Calculated properties

Rb3AgF6 (P2_1/c)
functional: r²SCAN
energy above the convex hull: 0.0 meV/atom
cohesion energy: 3.36 eV/atom
mass per unit volume: 4.05 g/cm3

BaAl4S7 (Pmn21)
functional: r²SCAN
energy above the convex hull: 0.0 meV/atom
cohesion energy: 4.62 eV/atom
mass per unit volume: 2.82 g/cm3

Hf(CN2)2 (Pbcn)
functional: r²SCAN
energy above the convex hull: 25 meV/atom
cohesion energy: 6.45 eV/atom
mass per unit volume: 3.80 g/cm3
formation energy per atom including spin-orbit coupling: -0.625 eV/atom

Tl2Hf(BO3)2 (R-3m)
functional: r2SCAN+rVV10
energy above the convex hull: 0.0 meV/atom
cohesion energy: 6.24 eV/atom
mass per unit volume: 7.67 g/cm3
formation energy per atom including spin-orbit coupling: -2.469 eV/atom

MgMoTeO6 (P21212)
functional: r2SCAN+rVV10
energy above the convex hull: 11 meV/atom
cohesion energy: 5.10 eV/atom
mass per unit volume: 4.91 g/cm3
formation energy per atom including spin-orbit coupling: -2.042 eV/atom

Li4Ni3SnO8 (C2/m)
functional: r2SCAN+U
energy above the convex hull: 23 meV/atom
mass per unit volume: 5.15 g/cm3
formation energy per atom including spin-orbit coupling: -1.686 eV/atom

CsBaPdO3 (C2/m)
functional: r²SCAN
energy above the convex hull: 81 meV/atom
cohesion energy: 4.14 eV/atom
mass per unit volume: 6.03 g/cm3

Fr6SnBr8 (R-3)
functional: r2SCAN+rVV10
energy above the convex hull: 41 meV/atom
mass per unit volume: 5.18 g/cm3
formation energy per atom including spin-orbit coupling: -1.731 eV/atom

chalcopyrite zinc silicon diarsenide (I-42d)
functional: r²SCAN
energy above the convex hull: 0.0 meV/atom
cohesion energy: 3.25 eV/atom
mass per unit volume: 4.71 g/cm3
expt.: density = 4.72 g/cm³ (X-ray)

BaAl2Si3O4N4 (Cmc21)
functional: r²SCAN
energy above the convex hull: 0.0 meV/atom
cohesion energy: 6.15 eV/atom
mass per unit volume: 3.57 g/cm3

CeMn2Ge4O12 (P4/nbm)
functional: r2SCAN+U
energy above the convex hull: 0.0 meV/atom
mass per unit volume: 5.08 g/cm3

Li4Sn3S8 (R-3m)
functional: r²SCAN
energy above the convex hull: 13 meV/atom
cohesion energy: 3.58 eV/atom
mass per unit volume: 3.49 g/cm3
formation energy per atom including spin-orbit coupling: -0.924 eV/atom